First-principles data

Task: estimate the r2SCAN with HSE06 band edges result for substitutional germanium on the phosphorus site (Ge_P) in ZnSnP14 (space group Pnma) (8d site (0.02, 0.58, 0.85), growth conditions most favorable to the defect) (remark: further charges may be stable).
Answer: defect formation enthalpy with the Fermi energy at midgap 0.69 eV

Task: estimate the r2SCAN with HSE06 band edges result for substitutional nickel on the lithium site (Ni_Li) in lithium tantalate (space group Pnma) (in the growth environment that most promotes this defect) (remark: further charges may be stable).
Answer: defect formation enthalpy with the Fermi energy at midgap -0.55 eV

Task: estimate the r2SCAN with HSE06 band edges result for substitutional lithium on the zinc site (Li_Zn) in defect chalcopyrite zinc thiogallate (in the growth environment that most promotes this defect) (remark: further charges may be stable).
Answer: defect formation enthalpy with the Fermi energy at midgap 0.11 eV

Task: estimate the r2SCAN with HSE06 band edges result for substitutional cobalt on the lanthanum site (Co_La) in La3AgSiS7 (space group P63) (in the growth environment that most promotes this defect) (remark: further charges may be stable).
Answer: defect formation enthalpy with the Fermi energy at midgap 1.91 eV

Q: What does r2SCAN with HSE06 band edges give for O vacancy in SrLa2PtO5 (space group P4/mbm) (site 2b at 0 0 0.5, in the growth that favours it most) (remark: further charges may be stable; The perfect crystal gains by a distortion that a defect or a carrier set off in another calculation, so it is probably unstable at 0 K, and these numbers are for the undistorted form)?
A: The defect formation enthalpy with the Fermi energy at midgap is 2.11 eV.

Task: estimate the r2SCAN with HSE06 band edges result for interstitial H in BiB3O6 (space group Pca21) (in the growth that favours it most) (remark: further charges may be stable).
Answer: defect formation enthalpy with the Fermi energy at midgap 0.97 eV

Q: What does r2SCAN with HSE06 band edges give for substitutional beryllium on the aluminum site (Be_Al) in tetragonal aluminium sulfide (Wyckoff position 8e (0, 0.25, 0.2), at the chemical potential limit most favorable to the defect) (remark: further charges may be stable)?
A: The defect formation enthalpy with the Fermi energy at midgap is 0.27 eV.

Q: What does r2SCAN+rVV10 with HSE06 band edges give for substitutional antimony on the tin site (Sb_Sn) in kesterite Ag2ZnSnTe4 (in the growth environment that most promotes this defect)?
A: The defect formation enthalpy with the Fermi energy at midgap is 0.77 eV.

Task: estimate the r2SCAN with HSE06 band edges result for Cl on O's site in Li4UO5 (space group I4/m) (site 8h at 0.09 0.71 0, in the growth that favours it most).
Answer: defect formation enthalpy with the Fermi energy at midgap 1.19 eV

Task: estimate the r2SCAN+rVV10 with HSE06 band edges result for a strontium-site vacancy (V_Sr) in Sr2ZnSbP (space group P21/m) (Wyckoff position 2e (0.19, 0.25, 0.4), at the chemical potential limit most favorable to the defect) (remark: further charges may be stable).
Answer: defect formation enthalpy with the Fermi energy at midgap 2.23 eV

Q: What does r2SCAN with HSE06 band edges give for N on P's site in MgP4 (space group P21/c) (site 4e at 0.25 0.21 0.75, in the growth that favours it most)?
A: The defect formation enthalpy with the Fermi energy at midgap is 1.28 eV.

Task: estimate the r2SCAN with HSE06 band edges result for antisite scandium on the yttrium sublattice (Sc_Y) in YSc3O6 (space group Ia-3) (in the growth environment that most promotes this defect) (remark: Its formation energy is below zero at every Fermi level, so either the crystal takes up this defect in bulk, or a competing phase that would limit it isn't listed).
Answer: defect formation enthalpy with the Fermi energy at midgap -0.22 eV

Q: What does r2SCAN with HSE06 band edges give for F on Se's site in Zn3Se2S (space group Cc) (site 4a at 0.38 0.25 0.63, in the growth that favours it most)?
A: The defect formation enthalpy with the Fermi energy at midgap is 1.11 eV.

Q: What does r2SCAN with HSE06 band edges give for substitutional lanthanum on the strontium site (La_Sr) in SrZn2O3 (space group Immm) (in the growth environment that most promotes this defect)?
A: The defect formation enthalpy with the Fermi energy at midgap is -0.24 eV.

Task: estimate the r2SCAN with HSE06 band edges result for substitutional neodymium on the magnesium site (Nd_Mg) in Mg2PN3 (space group Cmc21) (in the growth environment that most promotes this defect).
Answer: defect formation enthalpy with the Fermi energy at midgap 2.38 eV

Task: estimate the r2SCAN with HSE06 band edges result for antisite magnesium on the germanium sublattice (Mg_Ge) in magnesium germanium nitride (space group I-42d) (chemical potentials set by the host's decomposition products) (remark: further charges may be stable).
Answer: defect formation enthalpy with the Fermi energy at midgap 2.95 eV

Q: What does r2SCAN with HSE06 band edges give for Sr on Bi's site in Sr2Bi2O7 (space group Imma) (site 4d at 0.25 0.25 0.75, in equilibrium with the phases into which the crystal would decompose) (remark: further charges may be stable)?
A: The defect formation enthalpy with the Fermi energy at midgap is 4.60 eV.

Q: What does r2SCAN with HSE06 band edges give for In on Zn's site in AgZn2InS4 (space group I-42m) (in the growth that favours it most)?
A: The defect formation enthalpy with the Fermi energy at midgap is -0.03 eV.

Q: What does r2SCAN+rVV10 with HSE06 band edges give for an iodine-site vacancy (V_I) in potassium hexaiodotellurate (space group P21/c) (position 4e, fractional coordinates 0.16, 0.0, 0.25, with the crystal's decomposition phases as atomic reservoirs)?
A: The defect formation enthalpy with the Fermi energy at midgap is 0.91 eV.

Q: What does r2SCAN with HSE06 band edges give for substitutional silicon on the gallium site (Si_Ga) in inverse spinel magnesium gallate (space group Imma) (Wyckoff position 4e (0, 0.25, 0.63), at the chemical potential limit most favorable to the defect)?
A: The defect formation enthalpy with the Fermi energy at midgap is -0.67 eV.

Task: estimate the r2SCAN with HSE06 band edges result for Si on Al's site in Zn2AlO2N (space group Cmc21) (in equilibrium with the phases into which the crystal would decompose).
Answer: defect formation enthalpy with the Fermi energy at midgap -0.45 eV

Q: What does r2SCAN+rVV10 with HSE06 band edges give for an interstitial hydrogen atom (H_i) in Sm3Au3Bi4 (space group I-43d) (in the growth environment that most promotes this defect)?
A: The defect formation enthalpy with the Fermi energy at midgap is 1.50 eV.

Q: What does r2SCAN with HSE06 band edges give for substitutional aluminum on the zirconium site (Al_Zr) in Zr3GeO8 (space group I-42m) (4d (0, 0.5, 0.25), growth limit minimizing the defect's ΔH_f) (remark: further charges may be stable)?
A: The defect formation enthalpy with the Fermi energy at midgap is 0.44 eV.

Task: estimate the r2SCAN with HSE06 band edges result for a barium-site vacancy (V_Ba) in double perovskite barium yttrium tantalate (space group Fm-3m) (in the growth environment that most promotes this defect) (remark: further charges may be stable; The perfect crystal gains by a distortion that a defect or a carrier set off in another calculation, so it is probably unstable at 0 K, and these numbers are for the undistorted form).
Answer: defect formation enthalpy with the Fermi energy at midgap 0.04 eV